Mn4Co2Bi (Cmcm)
functional: r2SCAN with spin-orbit coupling in second variation
μ_orb of the most magnetic atom (r2SCAN): 0.071 Bohr magnetons